DFT results

Formula & Space group & Case & Functional & Result \\
\hline
rhombohedral AlF$_3$(10-14) on cubic AlP(110) & - & - & r²SCAN+rVV10 with HSE06 band edges & valence-band offset (AlF$_3$ minus AlP) -6.65 eV; conduction-band offset (AlF$_3$ minus AlP) 1.83 eV \\
Sr2LaMoO6 & P21/c & - & r²SCAN+U & one-dimensional r.m.s. amplitude of vibration of strontium atoms at 298 K 0.096 Å; one-dimensional r.m.s. amplitude of vibration of lanthanum atoms at 298 K 0.080 Å; one-dimensional r.m.s. amplitude of vibration of molybdenum atoms at 298 K 0.063 Å; one-dimensional r.m.s. amplitude of vibration of oxygen atoms at 298 K 0.104 Å \\
rhombohedral Lu$_2$SbTe & No. 160 & at the lattice parameters of Y$_2$SbTe & DFT-PBEsol & in-plane ρ$_0$ × λ (⊥ c) 17.83 10⁻¹⁶ Ω m²; c-axis resistivity–mean free path product 56.90 10⁻¹⁶ Ω m² \\
orthorhombic Ca$_2$Al$_2$O$_5$ & No. 46 & - & r²SCAN+U, at the ground state's structure & Ce(III) 5d level depth below E$_C$ (est.) 0.21 eV \\